With HSE06, we obtain for Cu2GaAlS3Se (P1) a unit cell volume of 156.6 Å³ and a number of formula units Z of 1. With PBE+D4, we obtain for MgZn2S3 (I-4m2) a unit cell volume of 247.2 Å³ and a number of formula units Z of 2. Calculations on SiGe (Pmma) with PBEsol yield a unit cell volume of 85.08 Å³ and a number of formula units Z of 2. Calculations on Ta2K3AsSe11 (Cc, #9) with optB88-vdW yield a unit cell volume (68 atoms) of 1903 Å³. With rVV10, we obtain for SeO2 (P42/mbc) a unit cell volume (24 atoms) of 363.6 Å³. Calculations on Ba7In3O2 (Cmmm) with r2SCAN yield a unit cell volume (Z = 2) of 804.2 Å³ and a volume per atom of 33.51 Å³. With r2SCAN-L, we obtain for MoLaN3 (Pmc21, #26) a unit cell volume of 138.3 Å³, a number of atoms in the cell of 10 and a volume per atom of 13.83 Å³. Calculations on SnCd3Te4 (I-42m, #121) with r2SCAN yield a unit cell volume (16 atoms) of 606.8 Å³.